Simulation summary

| Formula | Symmetry | Method | Remark | Result |
|---|---|---|---|---|
| alpha-As2Te3 | C2/m | HSE06+D3(BJ) | - | cell volume (Z = 4) 530.3 Å³ |
| rutile GeO$_{2}$ | - | rigid-ion Morse (force field) | - | cell volume (Z = 2) 56.43 Å³ |
| Li$_{2}$TlBi | P6$_{3}$/mmc, hexagonal | r2SCAN+rVV10 | - | cell volume (16 atoms) 361.8 Å³ |
| Sc$_{5}$GaN$_{6}$ | P2/m, monoclinic | DFT-r2SCAN | - | cell volume 132.9 Å³; number of formula units Z 1 |
| Ti$_{6}$Nb$_{2}$PdPt$_{3}$ | I4mm, tetragonal | DFT-PBEsol | - | cell volume (Z = 2) 377.4 Å³ |
| SrPdAl3 | I4mm | r2SCAN+rVV10 | - | cell volume (10 atoms) 207.0 Å³ |
| ordered Si$_{0.5}$Ge$_{0.5}$ | P2/c, monoclinic | DFT-PBE | - | cell volume 69.31 Å³; number of atoms in the cell 4 |
| PbSrRu$_{2}$O$_{6}$ | P4mm, tetragonal | SevenNet-0 (machine-learned potential) | - | cell volume (10 atoms) 128.2 Å³; volume per atom 12.82 Å³ |
| NbW$_{2}$Si$_{6}$ | C2/m, monoclinic | DFT-PBE | - | cell volume 252.4 Å³; number of formula units Z 2 |
| Ir$_{2}$Cu$_{2}$Pt | C2/m, monoclinic | DFT-PBEsol | doubtful: it relaxed to a cell whose proportions differ from the given one's by over 8% | cell volume (Z = 2) 133.6 Å³ |
| NbO$_{4}$ | P4/mcc, tetragonal | DFT-PBE | - | cell volume (10 atoms) 108.1 Å³ |
| PdNb$_{2}$S$_{6}$ | C2/m, monoclinic | r2SCAN+D3(BJ) | - | cell volume 345.6 Å³; number of atoms in the cell 18 |